Simulation summary

formula; space group; theory; result
HfZr2Ni9; No. 123; DFT (r2SCAN); "interband ε2 (3 eV) 27; interband ε2 (5 eV) 7.6"
Sr2Ag4Zn3In; No. 115; DFT (r2SCAN); "interband ε2 (3 eV) 3.1; interband ε2 (5 eV) 3.7"
SrLaCu2Si2; No. 164; DFT (r2SCAN); "interband ε2 (0.5 eV) 35; interband ε2 (0.75 eV) 39; interband ε2 (1 eV) 23; interband ε2 (1.25 eV) 22; interband ε2 (1.5 eV) 16; interband ε2 (2 eV) 13"
LaNiSi; No. 198; DFT (r2SCAN); "interband ε2 (0.5 eV) 57; interband ε2 (0.75 eV) 22; interband ε2 (1 eV) 22; interband ε2 (1.25 eV) 27; interband ε2 (1.5 eV) 32; interband ε2 (2 eV) 23"
VCuAu2; No. 123; DFT (r2SCAN); "interband ε2 (3 eV) 11; interband ε2 (5 eV) 5.5"
CaSc3Pt4; No. 123; DFT (r2SCAN); "interband ε2 (0.5 eV) 33; interband ε2 (0.75 eV) 11; interband ε2 (1 eV) 17; interband ε2 (1.25 eV) 15; interband ε2 (1.5 eV) 9.3; interband ε2 (2 eV) 8.2"
La2AgGa3; No. 69; DFT (r2SCAN); "interband ε2 (0.5 eV) 60; interband ε2 (0.75 eV) 35; interband ε2 (1 eV) 22; interband ε2 (1.25 eV) 23; interband ε2 (1.5 eV) 19; interband ε2 (2 eV) 15"
La2Pd6GaB; No. 59; DFT (r2SCAN); "interband ε2 (3 eV) 11; interband ε2 (5 eV) 7.7"
MgAl4; No. 71; DFT (r2SCAN); "interband ε2 (0.5 eV) 114; interband ε2 (0.75 eV) 83; interband ε2 (1 eV) 46; interband ε2 (1.25 eV) 41; interband ε2 (1.5 eV) 32; interband ε2 (2 eV) 24"
Sc2Ag2In; P4/mbm; DFT (r2SCAN); "interband ε2 (0.5 eV) 42; interband ε2 (0.75 eV) 37; interband ε2 (1 eV) 37; interband ε2 (1.25 eV) 21; interband ε2 (1.5 eV) 18; interband ε2 (2 eV) 19"
La6TeSe3S2; No. 12; r2SCAN+rVV10; "interband ε2 (3 eV) 2.1; interband ε2 (5 eV) 7.3"
SrCaIr2; No. 38; DFT (r2SCAN); "interband ε2 (0.5 eV) 22; interband ε2 (0.75 eV) 14; interband ε2 (1 eV) 11; interband ε2 (1.25 eV) 8.9; interband ε2 (1.5 eV) 9.2; interband ε2 (2 eV) 10"
cubic antiperovskite Mn3InN; -; DFT (r2SCAN); "interband ε2 (0.5 eV) 47; interband ε2 (0.75 eV) 18; interband ε2 (1 eV) 15; interband ε2 (1.25 eV) 17; interband ε2 (1.5 eV) 16; interband ε2 (2 eV) 13"
BaCuSn2; No. 63; DFT (r2SCAN); "interband ε2 (3 eV) 19; interband ε2 (5 eV) 6.2"
GaV4S8; F-43m; DFT (r2SCAN); "interband ε2 (3 eV) 6.5; interband ε2 (5 eV) 9.9"
La7Ir3; No. 186; DFT (r2SCAN); "interband ε2 (3 eV) 13; interband ε2 (5 eV) 7.8"
Mg6Ir11B6; No. 47; DFT (r2SCAN); "interband ε2 (0.5 eV) 30; interband ε2 (0.75 eV) 30; interband ε2 (1 eV) 21; interband ε2 (1.25 eV) 18; interband ε2 (1.5 eV) 19; interband ε2 (2 eV) 17"
YNi2Ga5; Immm; DFT (r2SCAN); "interband ε2 (3 eV) 17; interband ε2 (5 eV) 10"
Cu3Zn; Pm-3m; DFT (r2SCAN); "interband ε2 (3 eV) 7.3; interband ε2 (5 eV) 6.2"
La2MgIr3Si4; No. 115; DFT (r2SCAN); "interband ε2 (3 eV) 9.5; interband ε2 (5 eV) 9.8"
Ra3GaN3; P63/m; r2SCAN+rVV10; "interband ε2 (3 eV) 6.6; interband ε2 (5 eV) 4.1"
In6GaSn5; Immm; DFT (r2SCAN); "interband ε2 (0.5 eV) 210; interband ε2 (0.75 eV) 166; interband ε2 (1 eV) 109; interband ε2 (1.25 eV) 68; interband ε2 (1.5 eV) 45; interband ε2 (2 eV) 21"
CaRu2Zn3; No. 191; DFT (r2SCAN); "interband ε2 (0.5 eV) 78; interband ε2 (0.75 eV) 42; interband ε2 (1 eV) 36; interband ε2 (1.25 eV) 22; interband ε2 (1.5 eV) 18; interband ε2 (2 eV) 16"
Sc2BiO; No. 129; DFT (r2SCAN); "interband ε2 (3 eV) 13; interband ε2 (5 eV) 7.4"